trigonal Cs2LiCrI6 [P-3m1] / r²SCAN+U+rVV10 / sizes of spin moments (with spin-orbit coupling, Cr) 3.22 μB
trigonal Hf2NbMn8Al [P3m1] / DFT-r2SCAN / sizes of spin moments (with spin-orbit coupling, Hf) 0.16 μB / sizes of spin moments (with spin-orbit coupling, Nb) 0.25 μB
monoclinic TlPuCl4 [C2/c] / r²SCAN+rVV10 / sizes of spin moments (with spin-orbit coupling, Pu) 4.52 μB / net spin moment (with spin-orbit coupling) 4.86 μB per formula unit
rhombohedral K2PbMnBr6 [R-3] / r²SCAN+U+rVV10 / sizes of spin moments (with spin-orbit coupling, Mn) 4.55 μB
monoclinic CsTl2WBr8 [P2/m] / r²SCAN+U+rVV10 / sizes of spin moments (with spin-orbit coupling, W) 1.30 μB
cubic Th(BH4)3 [Fm-3c] / DFT-r2SCAN / sizes of spin moments (with spin-orbit coupling, Th) 0.17 μB / net spin moment (with spin-orbit coupling) 0.72 μB per formula unit
monoclinic Pu3Cl7F [Cm] / r²SCAN+rVV10 / sizes of spin moments (with spin-orbit coupling, Pu) 4.57 μB / net spin moment (with spin-orbit coupling) 15.57 μB per formula unit
Ni2FeSnO6 [R3] / r²SCAN+U / sizes of spin moments (with spin-orbit coupling, Ni) 1.44 μB / sizes of spin moments (with spin-orbit coupling, Fe) 3.97 μB / net spin moment (with spin-orbit coupling) 2.00 μB per formula unit
triclinic Li2CaNpBr8 [P-1] / r²SCAN+U / sizes of spin moments (with spin-orbit coupling, Np) 2.83 μB / net spin moment (with spin-orbit coupling) 2.88 μB per formula unit
hexagonal FeNb3Te6 [P6322] / r²SCAN+rVV10 / sizes of spin moments (with spin-orbit coupling, Fe) 3.12 μB
tetragonal Mn2Co2NiPtGa2 [P-4m2] / DFT-r2SCAN / sizes of spin moments (with spin-orbit coupling, Mn) 3.49 μB / sizes of spin moments (with spin-orbit coupling, Co) 1.42 μB / sizes of spin moments (with spin-orbit coupling, Ni) 0.58 μB / sizes of spin moments (with spin-orbit coupling, Pt) 0.20 μB / net spin moment (with spin-orbit coupling) 10.18 μB per formula unit
triclinic CoAm2(SO4)2(TeO3)2 [P-1] / r²SCAN+U / sizes of spin moments (with spin-orbit coupling, Co) 2.61 μB / sizes of spin moments (with spin-orbit coupling, Am) 5.28 μB / net spin moment (with spin-orbit coupling) 8.69 μB per formula unit
orthorhombic CePtZn [Pnma] / DFT-r2SCAN / sizes of spin moments (with spin-orbit coupling, Ce) 0.86 μB / net spin moment (with spin-orbit coupling) 0.99 μB per formula unit
TiRhSn [P63/mmc] / DFT-r2SCAN / sizes of spin moments (with spin-orbit coupling, Ti) 0.35 μB
orthorhombic Gd2FeSbO7 [Imma] / r²SCAN+U / sizes of spin moments (with spin-orbit coupling, Gd) 6.81 μB / sizes of spin moments (with spin-orbit coupling, Fe) 4.02 μB
monoclinic ordered K0.5Na1.5PaSe3 [C2/m] / r²SCAN+rVV10 / sizes of spin moments (with spin-orbit coupling, Pa) 0.86 μB